First-principles data

| Crystal | Space group | Theory | Undoped Seebeck coefficient α at 300 K (scattering rate ∝ DOS) [μV K⁻¹] | Undoped Seebeck coefficient α at 600 K (scattering rate ∝ DOS) [μV K⁻¹] | Undoped Seebeck coefficient α at 900 K (scattering rate ∝ DOS) [μV K⁻¹] |
|---|---|---|---|---|---|
| DyAuPb | F-43m | HSE06 hybrid DFT | -40 | -26 | -15 |